DFT results

Sr2CoMnO5 (P4/mmm) by r²SCAN => volume of the conventional unit cell 225.0 Å³, number of atoms in the cell 18, volume per atom 12.50 Å³
hexagonal TaMoN$_{2}$ (P$\bar{6}$m2, hexagonal) by GGA-PBEsol => volume of the unit cell 41.22 Å³, number of formula units Z 1
Nowotny–Juza lithium zinc nitride by GGA-PBE => conventional cell volume (Z = 4) 119.5 Å³
rhombohedral Cs$_{2}$Au$_{3}$SnBi (R3m, rhombohedral) by r²SCAN => volume of the conventional unit cell (hexagonal axes) 808.3 Å³, number of formula units Z 3, volume per atom 38.49 Å³
monoclinic AgIn (C2/m, monoclinic) by revPBE => cell volume V (4 atoms) 89.70 Å³
rhombohedral NbIr$_{3}$ (R$\bar{3}$m, rhombohedral) by OFR2 => volume of the unit cell (hexagonal axes, Z = 3) 176.4 Å³, volume per atom 14.70 Å³
rhombohedral Cs$_{5}$CuSb$_{2}$ (R$\bar{3}$m, rhombohedral) by SevenNet-0 (machine-learned potential) => cell volume (hexagonal axes, 24 atoms) 1122 Å³
orthorhombic Pb$_{3}$Te$_{2}$Se (Imm2, orthorhombic) by r²SCAN+rVV10 => volume of the unit cell (12 atoms) 390.4 Å³